Computed values

DFT (r2SCAN) gives La2YCu6 [P6/mmm] a volume of the unit cell of 177.9 Å³ and a number of formula units Z of 1.